Calculated properties

formula; symmetry; case; functional; remark; result
a-Al0.5Ti0.5O1.5N0.17/1L MoS2; -; -; r²SCAN with hybrid band edges; "a learned potential made the glass; this method failed its lab check"; "conduction band offset of the insulator with respect to the semiconductor 1.05 eV; valence band offset of the semiconductor with respect to the insulator 1.733 eV"
Am2(CO3)2(C2O4)·2H2O; Amm2; -; DFT-HSE06; -; calculated band-gap energy 3.4 eV
K2U3N6; C2/m; -; DFT-r2SCAN; -; "N 2p electron count per atom (filled states) 3.8; centre of gravity of the occupied N 2p states with respect to the top of the valence band -2.88 eV"
Ba2La2Cu2Ti2O11; P4/mmm; -; r²SCAN+U; -; bulk modulus K 148 GPa
BaSrCu3AmO6; P4mm; -; DFT-r2SCAN; -; heat of formation -2.0 eV atom⁻¹
P63/mmc C(0001) on P-3m1 MgCl2(0001); -; -; r²SCAN+rVV10 with HSE06 band edges; this method failed a lab check: a barrier's change between two metals on one substrate; "ΦBn 2.29 eV; ΦBp 4.71 eV"
SrZn4O5; P3m1; -; DFT-r2SCAN; -; r2SCAN high-frequency relative permittivity 4.29
anatase titanium(IV) oxide; I4_1/amd; pair made of substitutional N on the O site and substitutional Y on the Ti site; DFT-r2SCAN; "N_O–Y_Ti(+4) has rearranged away from the named sites; N_O–Y_Ti(+4) may not be converged; the host may rearrange around N_O–Y_Ti(+4)"; complex binding energy (energy released on pairing) for (N_O-Y_Ti)•••• from N_O••••• + Y_Ti′ 0.42 eV
Nd3SbO3; C2/m; -; r²SCAN+rVV10; -; bulk modulus K 97 GPa
HgZn4S3Se2; Imm2; -; DFT-r2SCAN; -; "unit cell dimension a 3.950 angstrom; unit cell dimension b 3.951 angstrom; c lattice constant 28.20 angstrom"
Cs3TlMn2Cl9; P-3m1; -; r²SCAN+U+rVV10; -; calculated electronic band gap Eg with SOC included 0.00 eV
Y2SnTe4; C2/m; -; r²SCAN + spin-orbit coupling; -; "valence-band spin-splitting energy 0.00 meV; valence-band spin-splitting strength αv 0.00 eV Å; spin-orbit-induced spin splitting in the conduction band 0.00 meV; spin-splitting coefficient αCB 0.00 eV Å"
chalcopyrite AgAlSe2; I-42d; -; DFT-r2SCAN; without LO-TO splitting; highest-frequency Γ mode without LO–TO splitting 360 1/cm
Li6Ni2CuN3; P-3m1; double counting: fixed, bands: r2scan, kelvin: 300; r²SCAN+DMFT at 300 K with a fixed double counting; -; magnetic-ion contribution to the states at the poorer edge of the DMFT gap (0 if there is no gap or a wide band sets it) 0.00 %
MgTiO3; P-1; -; DFT-r2SCAN; -; "modulus of the titanium nuclear quadrupole coupling e²Qq/h 19.7 MHz; highest ν_NQR(Ti) 3.98 MHz"
PdTeSe; P3m1; -; r²SCAN+rVV10; -; "main component Vzz of the EFG tensor at Te 4.99 ×10²¹ V/m²; electric field gradient asymmetry η at the tellurium nucleus 0.00; main component Vzz of the EFG tensor at Se 7.36 ×10²¹ V/m²; electric field gradient asymmetry η at the selenium nucleus 0.00"